Simulation summary

Ta4N3 (space group I4/mmm) was studied in DFT-PBEsol, where its volume of the conventional unit cell (14 atoms) equals 162.6 Å³.